r2SCAN meta-GGA predicts that tetragonal iron platinum (I41/amd) has a 3d-projected electron count per Fe site in the occupied bands of 6.5, an occupied Fe 3d band center relative to the Fermi level of -3.49 eV, a 5d-projected electron count per Pt site in the occupied bands of 9.0 and an occupied Pt 5d band center relative to the Fermi level of -3.89 eV. r2SCAN meta-GGA gives ZrPdSn (F-43m) a 4d-projected electron count per Zr site in the occupied bands of 2.9, a band center ε_4d − E_VBM of occupied Zr states of -2.04 eV, a 4d-projected electron count per Pd site in the occupied bands of 9.2, a band center ε_4d − E_VBM of occupied Pd states of -3.88 eV, a 5s-projected electron count per Sn site in the occupied bands of 1.4 and a band center ε_5s − E_VBM of occupied Sn states of -7.55 eV. r2SCAN meta-GGA gives Li4UO5 (I4/m) a 6d-projected electron count per U site in the occupied bands of 1.8, a band center ε_6d − E_VBM of occupied U states of -3.43 eV, a 5f-projected electron count per U site in the occupied bands of 2.5, a band center ε_5f − E_VBM of occupied U states of -1.83 eV, a 2p-projected electron count per O site in the occupied bands of 4.8 and a band center ε_2p − E_VBM of occupied O states of -2.10 eV. r2SCAN meta-GGA predicts that monoclinic Pt7Ag4 (C2/m) has a 5d-projected electron count per Pt site in the occupied bands of 9.0, an occupied Pt 5d band center relative to the Fermi level of -3.05 eV, a 4d-projected electron count per Ag site in the occupied bands of 9.8 and an occupied Ag 4d band center relative to the Fermi level of -4.46 eV. r2SCAN meta-GGA gives cubic HfNiRuAl (F-43m) a 5d-projected electron count per Hf site in the occupied bands of 3.0, an occupied Hf 5d band center relative to the Fermi level of -3.22 eV, a 3d-projected electron count per Ni site in the occupied bands of 8.8, an occupied Ni 3d band center relative to the Fermi level of -2.60 eV, a 4d-projected electron count per Ru site in the occupied bands of 7.5 and an occupied Ru 4d band center relative to the Fermi level of -2.74 eV. r2SCAN+rVV10 gives C8H8N4S (P-1) a 3p-projected electron count per S site in the occupied bands of 4.4 and a band center ε_3p − E_VBM of occupied S states of -1.66 eV. r2SCAN meta-GGA gives orthorhombic Mn2Pd5As (Pbam) a 3d-projected electron count per Mn site in the occupied bands of 5.4, an occupied Mn 3d band center relative to the Fermi level of -3.45 eV, a 4d-projected electron count per Pd site in the occupied bands of 9.3, an occupied Pd 4d band center relative to the Fermi level of -3.35 eV, a 4s-projected electron count per As site in the occupied bands of 1.7 and an occupied As 4s band center relative to the Fermi level of -12.03 eV. r2SCAN meta-GGA gives orthorhombic Cs2Al2O(OH)6 (Aea2) a 5p-projected electron count per Cs site in the occupied bands of 5.9, a band center ε_5p − E_VBM of occupied Cs states of -5.86 eV, a 3p-projected electron count per Al site in the occupied bands of 0.7, a band center ε_3p − E_VBM of occupied Al states of -3.05 eV, a 2p-projected electron count per O site in the occupied bands of 5.2 and a band center ε_2p − E_VBM of occupied O states of -1.93 eV. r2SCAN meta-GGA predicts that tetragonal Sr2Au4InSn3 (P-4m2) has a 5d-projected electron count per Au site in the occupied bands of 9.7, an occupied Au 5d band center relative to the Fermi level of -4.97 eV, a 5s-projected electron count per In site in the occupied bands of 1.4, an occupied In 5s band center relative to the Fermi level of -5.54 eV, a 5p-projected electron count per In site in the occupied bands of 2.4 and an occupied In 5p band center relative to the Fermi level of -3.11 eV. r2SCAN meta-GGA predicts that triclinic Zn7Ga3 (P-1) has a 3d-projected electron count per Zn site in the occupied bands of 10, an occupied Zn 3d band center relative to the Fermi level of -7.92 eV, a 4s-projected electron count per Ga site in the occupied bands of 1.5, an occupied Ga 4s band center relative to the Fermi level of -6.70 eV, a 4p-projected electron count per Ga site in the occupied bands of 3.1 and an occupied Ga 4p band center relative to the Fermi level of -3.91 eV. r2SCAN+rVV10 gives monoclinic C10H8Cl2O3 (Cc) a 3p-projected electron count per Cl site in the occupied bands of 5.1 and a band center ε_3p − E_VBM of occupied Cl states of -3.30 eV. r2SCAN+rVV10 gives monoclinic In2NpBr4F2 (C2/m) a 5f-projected electron count per Np site in the occupied bands of 3.8, a band center ε_5f − E_VBM of occupied Np states of -0.99 eV, a 4p-projected electron count per Br site in the occupied bands of 5.3, a band center ε_4p − E_VBM of occupied Br states of -2.24 eV, a 2p-projected electron count per F site in the occupied bands of 5.4 and a band center ε_2p − E_VBM of occupied F states of -4.79 eV. r2SCAN meta-GGA predicts that cubic ordered Hf0.5Zr0.5Ta2 (F-43m) has a 5d-projected electron count per Hf site in the occupied bands of 2.8, an occupied Hf 5d band center relative to the Fermi level of -1.13 eV, a 4d-projected electron count per Zr site in the occupied bands of 2.9, an occupied Zr 4d band center relative to the Fermi level of -1.09 eV, a 5d-projected electron count per Ta site in the occupied bands of 4.1 and an occupied Ta 5d band center relative to the Fermi level of -1.43 eV. r2SCAN meta-GGA gives Rb2ScInO4 (P-3m1) a 4p-projected electron count per Rb site in the occupied bands of 5.9, a band center ε_4p − E_VBM of occupied Rb states of -10.07 eV, a 3d-projected electron count per Sc site in the occupied bands of 1.2, a band center ε_3d − E_VBM of occupied Sc states of -1.73 eV, a 5s-projected electron count per In site in the occupied bands of 0.6 and a band center ε_5s − E_VBM of occupied In states of -4.11 eV. r2SCAN meta-GGA gives cubic HfNbAl4 (F-43m) a 5d-projected electron count per Hf site in the occupied bands of 3.2, an occupied Hf 5d band center relative to the Fermi level of -2.44 eV, a 4d-projected electron count per Nb site in the occupied bands of 4.5, an occupied Nb 4d band center relative to the Fermi level of -2.13 eV, a 3p-projected electron count per Al site in the occupied bands of 2.3 and an occupied Al 3p band center relative to the Fermi level of -4.44 eV. r2SCAN meta-GGA gives La7Ni2S2 (Imm2) a 5d-projected electron count per La site in the occupied bands of 2.2, an occupied La 5d band center relative to the Fermi level of -1.65 eV, a 4f-projected electron count per La site in the occupied bands of 0.2, an occupied La 4f band center relative to the Fermi level of -1.39 eV, a 3d-projected electron count per Ni site in the occupied bands of 8.8 and an occupied Ni 3d band center relative to the Fermi level of -1.95 eV. r2SCAN meta-GGA predicts that tetragonal LaIrGe3 (I4mm) has a 5d-projected electron count per La site in the occupied bands of 2.1, an occupied La 5d band center relative to the Fermi level of -3.25 eV, a 4f-projected electron count per La site in the occupied bands of 0.2, an occupied La 4f band center relative to the Fermi level of -1.83 eV, a 5d-projected electron count per Ir site in the occupied bands of 8.1 and an occupied Ir 5d band center relative to the Fermi level of -3.41 eV. r2SCAN+rVV10 predicts that K2Y4Sn2S11 (P4/ncc) has a 3p-projected electron count per S site in the occupied bands of 4.8 and a band center ε_3p − E_VBM of occupied S states of -1.64 eV. r2SCAN meta-GGA gives Ti5Rh2In4 (Pbam) a 5p-projected electron count per In site in the occupied bands of 2.5 and an occupied In 5p band center relative to the Fermi level of -3.25 eV. r2SCAN meta-GGA gives tetragonal BaHgPa2O7 (I-4m2) a 5p-projected electron count per Ba site in the occupied bands of 5.9, a band center ε_5p − E_VBM of occupied Ba states of -10.82 eV, a 5d-projected electron count per Hg site in the occupied bands of 9.9, a band center ε_5d − E_VBM of occupied Hg states of -5.19 eV, a 6d-projected electron count per Pa site in the occupied bands of 1.6 and a band center ε_6d − E_VBM of occupied Pa states of -3.04 eV. r2SCAN meta-GGA gives monoclinic FePd6 (C2/m) a 3d-projected electron count per Fe site in the occupied bands of 6.3, an occupied Fe 3d band center relative to the Fermi level of -4.03 eV, a 4d-projected electron count per Pd site in the occupied bands of 9.3 and an occupied Pd 4d band center relative to the Fermi level of -2.72 eV. r2SCAN meta-GGA predicts that BaZn2V2O8 (P-3) has a 2p-projected electron count per O site in the occupied bands of 5.0 and a band center ε_2p − E_VBM of occupied O states of -1.92 eV. r2SCAN+rVV10 gives Cs2UHfS6 (R-3m) a 5p-projected electron count per Cs site in the occupied bands of 6.0, a band center ε_5p − E_VBM of occupied Cs states of -7.49 eV, a 6d-projected electron count per U site in the occupied bands of 2.9, a 5f-projected electron count per U site in the occupied bands of 2.8, a band center ε_5f − E_VBM of occupied U states of -1.67 eV and a 5d-projected electron count per Hf site in the occupied bands of 2.6. r2SCAN meta-GGA gives tetragonal HfTaMn2Ir2Al2 (P-4m2) a 5d-projected electron count per Hf site in the occupied bands of 3.2, an occupied Hf 5d band center relative to the Fermi level of -3.30 eV, a 5d-projected electron count per Ta site in the occupied bands of 4.1, an occupied Ta 5d band center relative to the Fermi level of -3.34 eV, a 3d-projected electron count per Mn site in the occupied bands of 5.7 and an occupied Mn 3d band center relative to the Fermi level of -2.79 eV.